DFT results

At the PBE with saddles level, a film of TiN 2 nm thick with magnesium and oxygen co-segregated at its Σ5(210) grain boundaries shows a grain-boundary energy γGB of 1.46 J m⁻².